pyrochlore Lu2V2O7 in Fd-3m, No. 227 by r2SCANh -> energy gap at the r²SCANh level 1.28 eV, difference between the direct and fundamental band gaps (r2SCANh) 0.33 eV